With r²SCAN, we obtain for LiSc₂SnO (lithium scandium tin oxide) (space group P4/mmm) a mean Bader effective charge QB of Li of 0.87 e, a mean Bader effective charge QB of Sc of 1.49 e, a mean Bader effective charge QB of Sn of -2.27 e and a mean Bader effective charge QB of O of -1.58 e.
Calculations on CoSn₂ on top of 4H-SiC(0001̄) with r2SCAN with HSE06 band edges (remark: this method failed its lab check) yield an electron barrier height of 1.56 eV and a hole barrier height of 1.57 eV.
With r2SCAN+rVV10, we obtain for Ba₆Te₃Se₂S (space group C2/m) an effective mass of holes in the b direction of 0.69 mₑ, a hole effective mass at 23° from [101] of 0.71 mₑ and a hole effective mass at 18° from [101̄] of 1.1 mₑ.
Calculations on CaScHfPt2 (space group I-4m2) with r²SCAN yield a mean Bader effective charge QB of Ca of 1.42 e, a mean Bader effective charge QB of Sc of 1.53 e, a mean Bader effective charge QB of Hf of 1.46 e and a mean Bader effective charge QB of Pt of -2.20 e.
With r2SCAN + spin-orbit coupling, we obtain for Ba2Ag2HfSe5 (space group C2/m) (remark: The undoped crystal's own electrons and holes change the coefficient by 10 μV/K or more up to 10¹⁸ per cm³ at 600 K and up to 10¹⁹ at 900 K, and the second set's often at heavier doping and lower temperature too. Those values, of which some even have their sign reversed, hang on the gap, and on giving electrons and holes the same relaxation time. r2SCAN usually makes a gap too narrow. HSE06 gives these bands a gap of 0.85 eV) an undoped Seebeck coefficient along the third-best conducting direction at room temperature of -99 μV K⁻¹, an undoped Seebeck coefficient along the third-best conducting direction at 600 K of -77 μV K⁻¹ and an undoped Seebeck coefficient along the third-best conducting direction at 900 K of -53 μV K⁻¹.
With r²SCAN, we obtain for intermetallic Hf₃Pd₂PtGa₃ (space group P6̄) a Fermi-level DOS projected onto Hf 5d orbitals (per eV per Hf atom) of 0.61, a Fermi-level DOS projected onto Pd 4d orbitals (per eV per Pd atom) of 0.14, a Fermi-level DOS projected onto Pt 5d orbitals (per eV per Pt atom) of 0.17, a Fermi-level DOS projected onto Ga 4s orbitals (per eV per Ga atom) of 0.023 and a Fermi-level DOS projected onto Ga 4p orbitals (per eV per Ga atom) of 0.20.
With HSE, we obtain for NpSeF (space group P6̄m2) a calculated Eg^dir of 1.42 eV.
Calculations on RhSbF₆ (space group Fm3̄m) with r²SCAN yield a volume per atom of 17.8 Å^3/atom.
With r²SCAN, we obtain for MnNi2Pt6 (space group C2/m) a plasma frequency of 2.44 eV, an rms electron group velocity at EF of 2.26 ×10⁵ m/s, a ρ0 × λ of 21.1 ×10⁻¹⁶ Ω m², a min. plasma freq. of 2.13 eV, a maximum plasma frequency of 2.67 eV and a resistivity scaling figure of merit ρλ for the best axis of 18.3 ×10⁻¹⁶ Ω m².
With r2SCAN shifted to the HSE06 gap, we obtain for LiAg₃HfS₄ (lithium silver hafnium sulfide) (space group P4̄3m) a direct contribution to the absorption coefficient at 589 nm of 0.00 per μm and a photovoltaic efficiency limit of a 0.5 μm film from direct optical transitions of 4.6 %.
With r2SCAN+U+rVV10, we obtain for SrPb₂MnBr₈ (strontium lead manganese bromide) (space group P2/m) a ΔHf of -1.39 eV atom⁻¹.
With r²SCAN, we obtain for the (010) Ti₄C₃O surface (space group Cmmm) (Ti₂CO termination above Ti₂C₂) an E_vac − EF of 2.95 eV.
Calculations on KNa₂TlCl₆ (potassium sodium thallium chloride) (space group R3) with r2SCAN+rVV10 yield a volume per atom of 27.0 Å^3/atom.
Calculations on Li₂TlPO₄ (space group I4̄2m) with HSE yield a frequency of the lowest Γ-point optical mode (negative values denote imaginary frequencies) of 45.60 cm-1.
Calculations on Co3CuGe4 (space group Pm) with GGA-PBEsol yield a volumetric mass density of 8.40 g cm⁻³, an energy relative to the most stable decomposition products of 15 meV per atom and a total density of states (TDOS) at EF of 0.31 per eV per atom.
Calculations on huntite-type neodymium ferroborate (at 600 K) with r2SCAN+U yield a median mean free path of heat-carrying phonons of 2.6 nm, a median phonon group velocity (heat-carrying modes) of 2.6 km s⁻¹ and a κ-weighted median phonon relaxation time of 0.97 ps.
Calculations on the (102) face of AcPd₂As₂ (actinium palladium arsenide) (space group I4/mmm) with r²SCAN yield an E_vac − EF of 4.05 eV.
With HSE, we obtain for 2H-AuAlO₂ (space group P6₃/mmc) a ΔHf of -1.93 eV atom⁻¹.
Calculations on Bi-site Pb (Pb_Bi) in Bi₃In₅S₁₂ (bismuth indium sulfide) (space group C2/m) (site 4i at 0.45 0 0.29) with DD-RSH-CAM yield a trap level Et − Ev (-/+) of 0.31 eV and a trap depth Ec − Et (-/+) of 1.93 eV.
With DD-RSH-CAM, we obtain for O vacancy in BaSiO3 (space group P212121) (site 4a at 0.24 0.08 0.9) (remark: further charges may be stable) a ZPL energy for hole capture by the -1 charge state of 7.84 eV, a lattice reorganization energy λ (h⁺ capture, initial q = -1) of 1.02 eV, a mean phonon energy Eph for capture of a hole by the -1 charge state of 55 meV, a crossing-point barrier for nonradiative multiphonon hole capture by the center in charge state -1 of 11.38 eV, a luminescence peak if a centre of charge -1 captures a hole radiatively of 6.82 eV and a luminescence band width at room temperature for capture of a hole by the defect with charge -1 of 0.63 eV.
With r²SCAN, we obtain for CaAl3AmO7 (space group P21) a hole effective density of states (Nv) at room temperature of 1.4e+21 per cm³, a separation of the two highest valence bands in the VBM spin channel of 0.00 eV and an energy distance to the opposite-spin VBM of 2.02 eV.
With N12, we obtain for Ag9Cu (space group P4/m) (+3% biaxial strain in the (100) plane, other dimensions held) a calculated bandgap of 0.00 eV.
With PBE0, we obtain for Na on Zn's site next to S on O's site in wurtzite ZnO (space group P63mc) a trap level Et − Ev (+/3+) of 1.16 eV and a trap level Et − Ev (-/+) of 1.29 eV.
Calculations on Ca vacancy in CaMgGe2O6 (space group C2/c) with HSE (remark: further charges may be stable) yield a trap level Et − Ev (2-/-) of 1.41 eV and a trap depth Ec − Et (2-/-) of 3.76 eV.